{"formula": "GaZrPd₂", "sg": "Fm3̄m", "xc": "optB88-vdW", "volume of the conventional unit cell [Å³]": 268.8, "number of atoms in the cell": 16}
{"formula": "D019 lanthanum trialuminide", "xc": "HSE06+D3", "volume of the conventional unit cell (Z = 2) [Å³]": 168.2}
{"formula": "SiS2", "sg": "P42/nmc", "xc": "PET-OMat-S+D3(BJ) (machine-learned potential)", "volume of the conventional unit cell (6 atoms) [Å³]": 122.2}
{"formula": "face-centered cubic palladium", "xc": "r²SCAN", "volume of the conventional unit cell [Å³]": 59.85, "number of atoms in the cell": 4, "volume per atom [Å³]": 14.96}
{"formula": "ScGaN₂", "sg": "R3̄m", "xc": "PET-OMAD-S (machine-learned potential)", "volume of the conventional unit cell (hexagonal axes) [Å³]": 123.3, "number of atoms in the cell": 12}
{"formula": "ZrGeSi₂O₈", "sg": "P3m1", "xc": "PBE", "volume of the conventional unit cell (Z = 1) [Å³]": 256.3}
{"formula": "Pt₂Ru₄WTa", "sg": "I4/mmm", "xc": "SevenNet-l3i5 (machine-learned potential)", "volume of the conventional unit cell (Z = 2) [Å³]": 241.5, "volume per atom [Å³]": 15.09}
{"formula": "Ga₄PAs₃", "sg": "Amm2", "xc": "GFN1-xTB (tight binding)", "volume of the conventional unit cell (16 atoms) [Å³]": 377.9, "volume per atom [Å³]": 23.62}
{"formula": "MoIrRh3Ni3", "sg": "P-4m2", "xc": "MACE-MPA-0 (machine-learned potential)", "volume of the conventional unit cell (Z = 1) [Å³]": 106.4}
{"formula": "InK₂CsCl₆", "sg": "R3̄", "xc": "vdW-DF3-opt1", "volume of the conventional unit cell (hexagonal axes) [Å³]": 985.7, "number of atoms in the cell": 30}
{"formula": "MoHfN₂", "sg": "P3̄m1", "xc": "MACE-MPA-0 (machine-learned potential)", "volume of the conventional unit cell [Å³]": 45.07, "number of atoms in the cell": 4}
{"formula": "Ga₃AsSb₂", "sg": "P3m1", "xc": "r2SCAN+D3(BJ)-ATM", "volume of the conventional unit cell (Z = 2) [Å³]": 317.8}
{"formula": "CuPd₂Hf", "sg": "I4/mmm", "xc": "r²SCAN", "volume of the conventional unit cell [Å³]": 122.0, "number of formula units Z": 2, "volume per atom [Å³]": 15.25}
{"formula": "AgBe2AlTe4", "sg": "I-42m", "xc": "r2SCAN+rVV10", "volume of the conventional unit cell [Å³]": 418.9, "number of atoms in the cell": 16, "volume per atom [Å³]": 26.18}
{"formula": "C₁₄H₁₂CuN₂O₈S₂", "sg": "P1̄", "xc": "r2SCAN+rVV10", "volume of the conventional unit cell [Å³]": 378.3, "number of formula units Z": 1}
{"formula": "Zn₂La", "sg": "Imma", "xc": "r²SCAN", "volume of the conventional unit cell [Å³]": 265.3, "number of formula units Z": 4}
{"formula": "Al₇InN₈", "sg": "Cm", "xc": "r2SCANh", "volume of the conventional unit cell (32 atoms) [Å³]": 349.8, "volume per atom [Å³]": 10.93}
{"formula": "Cu2ZnGeSe4", "sg": "Fmm2", "xc": "PET-OMat-S (machine-learned potential)", "volume of the conventional unit cell [Å³]": 721.4, "number of atoms in the cell": 32, "volume per atom [Å³]": 22.54}
{"formula": "Ga6TeS2Se3", "sg": "P321", "xc": "PET-OMat-S+D3(BJ) (machine-learned potential)", "volume of the conventional unit cell [Å³]": 587.9, "number of formula units Z": 2, "volume per atom [Å³]": 24.50}
{"formula": "Fe₂Mn₃", "sg": "P4₁32", "xc": "r²SCAN", "volume of the conventional unit cell [Å³]": 262.6, "number of formula units Z": 4}
{"formula": "Nb₂Ta₂AsP₃", "sg": "C2", "xc": "PET-MAD-S 1.6 (machine-learned potential)", "volume of the conventional unit cell [Å³]": 260.0, "number of formula units Z": 2}
{"formula": "o-MAX AlMo₂TiC₂", "xc": "SevenNet-0 (machine-learned potential)", "volume of the conventional unit cell (Z = 2) [Å³]": 147.3, "volume per atom [Å³]": 12.28}
{"formula": "Sb2O", "sg": "R-3m", "xc": "r2SCAN+rVV10", "volume of the conventional unit cell (hexagonal axes, 9 atoms) [Å³]": 261.6}
{"formula": "Nb₅Mn₂", "sg": "I4/mmm", "xc": "SevenNet-0 (machine-learned potential)", "volume of the conventional unit cell (14 atoms) [Å³]": 228.1}
{"formula": "titanium monoaluminide", "sg": "P3̄m1", "xc": "PET-OMAD-S (machine-learned potential)", "volume of the conventional unit cell [Å³]": 65.56, "number of formula units Z": 2}
{"formula": "Rb2Sc2F4BrCl3", "sg": "I4mm", "xc": "HSE06", "volume of the conventional unit cell [Å³]": 575.7, "number of atoms in the cell": 24}
{"formula": "AlCoFe₄", "sg": "P4/mmm", "xc": "EAM (force field)", "remark": "doubtful: it relaxed to a cell whose proportions differ from the given one's by over 8%", "volume of the conventional unit cell (Z = 1) [Å³]": 72.61, "volume per atom [Å³]": 12.10}
{"formula": "Pd₂Ru₂La₃Ge₄", "sg": "Immm", "xc": "r²SCAN", "volume of the conventional unit cell (Z = 2) [Å³]": 463.1}
{"formula": "Pt₃Mo", "sg": "R3̄m", "xc": "HSE06", "volume of the conventional unit cell (hexagonal axes, 12 atoms) [Å³]": 181.1}
{"formula": "CsICl₆", "sg": "R3̄", "xc": "rSCAN", "volume of the conventional unit cell (hexagonal axes) [Å³]": 749.8, "number of formula units Z": 3, "volume per atom [Å³]": 31.24}
{"formula": "rock-salt TaC", "sg": "Fm-3m", "xc": "PBEsol", "volume of the conventional unit cell (Z = 4) [Å³]": 87.72}
{"formula": "GaTiSi", "sg": "Cmcm", "xc": "LDA", "volume of the conventional unit cell [Å³]": 172.2, "number of formula units Z": 4, "volume per atom [Å³]": 14.35}